We ran MACE-MPA-0 (machine-learned potential) on LuNiP2 (P4/nmm) and found that its volume of the conventional unit cell is 126.8 Å³ and its number of formula units Z is 2.
When tetragonal La₂Cu₂O₅ (No. 84) is calculated with r2SCAN+U, the volume of the conventional unit cell (Z = 2) is 245.2 Å³.
When MnCoP2O7 (C2) is calculated with PBE+U, the conventional cell volume is 252.3 Å³ and the number of formula units Z is 2.
We ran MACE-MPA-0 (machine-learned potential) on monoclinic Cs₂MoO₂S₂ (No. 15) and found that its cell volume V (28 atoms) is 858.7 Å³ and its volume per atom is 30.67 Å³.
We ran r²SCAN on GdDyZn2As2O2 (P4mm) and found that its unit cell volume is 138.6 Å³ and its number of atoms in the cell is 8.
We ran r²SCAN on monoclinic Pt₄Rh₂NiAl₇ (No. 12) and found that its cell volume V (Z = 2) is 385.7 Å³.
We ran r²SCAN on orthorhombic YNiC₂ (No. 38) and found that its cell volume (Z = 2) is 96.88 Å³.
When cubic CoPd (No. 227) is calculated with PET-OMat-S (machine-learned potential), the volume of the conventional unit cell is 428.0 Å³ and the number of atoms in the cell is 32.
We ran r²SCAN on orthorhombic zirconium trialuminide (No. 69) and found that its volume of the unit cell is 550.5 Å³ and its number of atoms in the cell is 32.
We ran GGA-PBE on TiMoC2 (R-3m) and found that its cell volume V (hexagonal axes) is 122.5 Å³ and its number of atoms in the cell is 12.
When C15 YFe₂ (No. 227) is calculated with rVV10, the unit cell volume (Z = 8) is 385.7 Å³ and the volume per atom is 16.07 Å³.
We ran PET-OMat-S (machine-learned potential) on orthorhombic SnSi₂ (No. 74) and found that its volume of the unit cell is 241.9 Å³, its number of formula units Z is 4 and its volume per atom is 20.16 Å³.
We ran rev-vdW-DF2 on hexagonal vanadium carbide (No. 194) and found that its volume of the unit cell (4 atoms) is 42.12 Å³ and its volume per atom is 10.53 Å³.
When tetragonal Y₂PPo (No. 141) is calculated with r²SCAN, the unit cell volume (16 atoms) is 437.6 Å³.
When LaYGa2O6 (P4/mmm) is calculated with GGA-PBE, the unit cell volume (10 atoms) is 116.5 Å³.
We ran rVV10 on monoclinic ordered ScOI₀.₅Br₀.₅ (No. 12) and found that its unit cell volume is 516.9 Å³ and its number of atoms in the cell is 24.